Crystal & Space group & System & Theory & Result \\
\hline
Y$_{6}$In$_{5}$Sn & Immm, No. 71 & - & r2SCAN meta-GGA & elastic tensor component C$_{44}$ 38.9 GPa; elastic tensor component C$_{55}$ -0.3 GPa; elastic tensor component C$_{66}$ 39.6 GPa \\
MgNi$_{6}$Sn & P$\bar{6}$m2, No. 187 & - & r2SCAN meta-GGA & relative change in magnetic moment per unit volumetric strain, (dM/M)/(dV/V) 1.97; K 160 GPa \\
Pr$_{3}$Nd$_{2}$Te$_{6}$ & C2/m, No. 12 & - & r2SCAN meta-GGA & lowest of the three principal plasma energies 3.41 eV; ω$_{p}$,mid/ω$_{p}$,max (principal values) 0.88; flat-surface solar absorptance 61 %; light transmittance τ$_{v}$ of a layer of thickness 10 nm under daylight illumination 70 %; plasmonic quality factor −ε$_{1}$/ε$_{2}$ at 633 nm 0.00; spectral reflectance at 633 nm 16 % \\
IrCuZn$_{3}$ & C2/m, No. 12 & - & r2SCAN meta-GGA & CIE 1976 lightness 79; CIE a* 0.00; CIELAB b* 4; C* value in CIELAB color space 4 \\
Hg$_{2}$SnSiAs$_{4}$ & I$\bar{4}$, No. 82 & - & r2SCAN+rVV10 & formation energy -0.04 eV atom⁻¹ \\
AuCoS2 & P63/mmc & - & HSE06 hybrid DFT & m$_{e}$* 0.55 m_0 \\
In$_{2}$SnSe$_{4}$ & Pnma, No. 62 & - & HSE06 hybrid DFT & computed smallest valence-to-conduction band separation at the same k-point 1.32 eV; computed fundamental gap including spin–orbit effects 1.04 eV \\
TiNb$_{3}$O$_{6}$ & R$\bar{3}$, No. 148 & titanium vacancy (V$_\text{Ti}$), optimal growth conditions for forming the defect & r2SCAN with HSE06 band edges & formation energy at the VBM for charge state -4 6.78 eV \\